Calculated properties

Formula	Space group	Case	Theory	N(E) within ~0.2 eV of EF [states/eV per atom]	Spin polarization P close to the Fermi level [%]	Largest single-site spin moment (m_max) [μB]
TiRuAl2	Fm-3m	on the lattice of TiAgAl2	HSE06 hybrid DFT	0.846	79.00	0.444